ReCa3O6 (P21/c)
functional: r²SCAN
density: 5.23 g/cm³
energy above competing phases: 6 meV/atom
cohesive energy: 5.84 eV/atom

LiNiO2 (P21/c)
functional: r²SCAN+U
density: 4.84 g/cm³
energy above competing phases: 4 meV/atom
experiment: LiNiO2 (layered, R-3m): density = 4.7 g/cm³

WTi7Lu15LiO40 (P1)
functional: r²SCANh
density: 7.08 g/cm³
energy above competing phases: 98 meV/atom

K2AgCoF6 (P-1)
functional: r²SCAN+U
density: 3.96 g/cm³

pyrochlore yttrium pyrogermanate
functional: r²SCAN+U
density: 5.93 g/cm³
energy above competing phases: -48 meV/atom

amorphous Ge47Te36Se17
functional: r²SCAN+rVV10
remark: a learned potential made the glass
density: 5.235 g/cm³
Young's modulus: 27.287 GPa
mean coordination: 2.953
mean bond length: 2.634 Å
formation energy: 0.001 eV/atom

ordered Cs0.5Na0.5MgSb0.25As0.75 (I4mm)
functional: r²SCAN
density: 3.401 g/cm³
mean distance to the nearest neighbour: 2.974 Å
lattice constant a: 6.421 Å
lattice constant c: 17.90 Å
mean distance from Sb to its 4 nearest neighbours: 2.961 Å
mean distance from As to its 4 nearest neighbours: 2.688 Å

WAlO4 (Immm)
functional: r²SCAN
density: 7.65 g/cm³
energy above competing phases: 10 meV/atom
cohesive energy: 6.52 eV/atom
experiment: WAlO4 (C2/m): density = 7.69 g/cm³ (single crystal)

C6H10BrNO2 (P-1)
functional: HSE06+D3
density: 1.809 g/cm³
mean distance to the nearest neighbour: 1.171 Å
lattice constant a: 5.925 Å
lattice constant b: 6.436 Å
lattice constant c: 11.54 Å
mean distance from the Br site to its first shell of neighbours: 1.975 Å

In7Si (R-3m)
functional: r²SCAN
density: 6.52 g/cm³
cohesive energy: 2.67 eV/atom
states at Fermi level: 0.34 per eV per atom

amorphous Al45Ta40Si15 oxide
functional: a learned potential
density: 4.764 g/cm³
number density: 70.89 atoms/nm³
mean coordination of the cations: 4.705

Pd2CuGa (Fm-3m)
functional: r²SCAN
remark: elastically unstable
density: 10.5 g/cm³

Al3Mn2Ir (P4/mmm)
functional: GGA-PBEsol
density: 8.339 g/cm³
mean distance to the nearest neighbour: 2.538 Å
lattice constant a: 2.920 Å
lattice constant c: 8.948 Å
mean distance from the Ir site to its 8 nearest neighbours: 2.577 Å

cadmium tin nitride (I-42d)
functional: r²SCAN
density: 6.854 g/cm³
mean distance to the nearest neighbour: 2.122 Å
lattice constant a: 5.090 Å
lattice constant c: 9.693 Å
mean distance from Cd to its 4 nearest neighbours: 2.278 Å

ordered Cd0.5Zn0.5SnSb2 (I-4)
functional: vdW-DF-cx
density: 5.70 g/cm³
states at Fermi level: 0.01 per eV per atom

Lu2Ti2O5Se2 (Cmmm)
functional: r²SCAN
density: 6.02 g/cm³
energy above competing phases: 23 meV/atom
cohesive energy: 6.43 eV/atom

AlHfOxNy glass (Al:Hf = 54:46, O:N = 56:44)
functional: r²SCAN+rVV10
remark: a learned potential made the glass
density: 6.84 g/cm³

ordered Ba0.5Ca0.5PbSn (P-3m1)
functional: r²SCAN
density: 6.72 g/cm³
energy above competing phases: 63 meV/atom
cohesive energy: 3.25 eV/atom
states at Fermi level: 0.04 per eV per atom

GaHgTeI3 (P1)
functional: r²SCAN+rVV10
density: 5.54 g/cm³
energy above competing phases: 63 meV/atom
cohesive energy: 2.15 eV/atom

In2ScSe4 (R-3m)
functional: vdW-DF-cx
density: 5.17 g/cm³
energy above competing phases: 104 meV/atom
states at Fermi level: 0.54 per eV per atom

ZnH2O (Cmc21)
functional: r²SCAN+rVV10
density: 3.34 g/cm³
cohesive energy: 3.03 eV/atom

TiCu4Zn8 (I4/mmm)
functional: r²SCAN
density: 7.80 g/cm³

MnFeRu2 (Ama2)
functional: GGA-PBEsol
density: 10.84 g/cm³
energy above competing phases: 26 meV/atom
states at Fermi level: 0.76 per eV per atom

Hf0.73Lu0.27O1.865 glass
functional: r²SCAN+rVV10
remark: a learned potential made the glass
density: 9.273 g/cm³
Young's modulus: 138.196 GPa
mean coordination of the cations: 6.268
mean bond length: 2.137 Å
formation energy: -3.740 eV/atom